Q: What does r²SCAN give for Pb$_4$Zr$_3$TiO$_{12}$ (Cm)?
A: The average LO phonon energy is 61 meV.

Task: estimate the r²SCAN result for BiAlTeO$_6$ (P312).
Answer: average LO phonon energy 57 meV

Q: What does r²SCAN give for fluorite-type UN$_2$?
A: The average LO phonon energy is 73 meV.

Q: What does r²SCAN give for scheelite-type ErVO$_4$?
A: The average LO phonon energy is 64 meV.

Q: What does r²SCAN give for Ge2ON2 (Imm2)?
A: The average LO phonon energy is 78 meV.